Simulation summary

Calculations on Pd$_3$Se$_2$ [Cmcm] with r2SCAN meta-GGA yield a mean Bader charge on palladium atoms of 0.14 e and a mean Bader charge on selenium atoms of -0.21 e.
With r²SCAN+rVV10, we obtain for BaPtAs [I4$_1$md] a mean Bader charge on barium atoms of 1.32 e, a mean Bader charge on platinum atoms of -0.81 e and a mean Bader charge on arsenic atoms of -0.51 e.